Calculated properties

Within r2SCAN meta-GGA, Rh2AuZn3 (Cmmm, orthorhombic) is found to have an elastic constant (C11) of 283 GPa, an elastic constant (C12) of 109 GPa, an elastic constant (C13) of 148 GPa, an elastic constant (C22) of 272 GPa, an elastic constant (C23) of 147 GPa and an elastic constant (C33) of 221 GPa.
Ag4Au4Sb (I4/mmm, tetragonal) was studied in r2SCAN meta-GGA, where its electrons per atom (filled shells, Sb 5p) equals 3.7 and its band centre from the Fermi level (filled shells, Sb 5p) equals -3.90 eV.
Within HSE06 hybrid DFT, MgGa2Te2S2 (R-3m) is found to have a calculated least direct gap of 2.69 eV and a calculated band gap with spin-orbit coupling of 1.92 eV.
Electrons in the conduction band of LaY3Sc4O12 (Pm, monoclinic) was studied in r2SCAN+SOC, where its highest power factor over relaxation time (300 K) equals 10 ×10¹⁰ W/(m K² s), its highest power factor over relaxation time (600 K) equals 18 ×10¹⁰ W/(m K² s) and its highest power factor over relaxation time (900 K) equals 21 ×10¹⁰ W/(m K² s).